First-principles data

Cl4 Li1 Lu1 in P2/c, no. 13; r2SCAN+rVV10; unit cell volume 278.2 Å³; number of atoms in the cell 12
Pb3Th2Si3O13 in P63; DFT-r2SCAN; unit cell volume (Z = 2) 601.4 Å³; volume per atom 14.32 Å³
C2 Nb2 V1 in C2/m, no. 12; DFT-PBEsol; unit cell volume (Z = 4) 239.2 Å³
Fe1 Mn1 Te2 in P-3m1, no. 164; CHGNet 0.3.0 (machine-learned potential); unit cell volume 78.98 Å³; number of atoms in the cell 4
K3Ba2PaSe6 in C2/m; r2SCAN+rVV10; unit cell volume 801.4 Å³; number of formula units Z 2; volume per atom 33.39 Å³
As2 Ga3 Sb1 in P3m1, no. 156; DFT-PBEsol (remark: doubtful: two programs disagree under PBEsol); unit cell volume 148.0 Å³; number of atoms in the cell 6; volume per atom 24.67 Å³
Ag4 Cl5 Na1 in P-1, no. 2; MACE-MPA-0 (machine-learned potential); unit cell volume (Z = 1) 224.4 Å³; volume per atom 22.44 Å³
sodium borofluoride in I-42m, no. 121; DFT-r2SCAN; unit cell volume (12 atoms) 138.1 Å³